formula; space group; method; shortest Ni–neighbor distance in the first coordination shell [Å]; maximum first-shell Ni–neighbour separation r_max [Å]
monoclinic NiPtTe10; C2/m; r2SCAN; 2.602; 2.647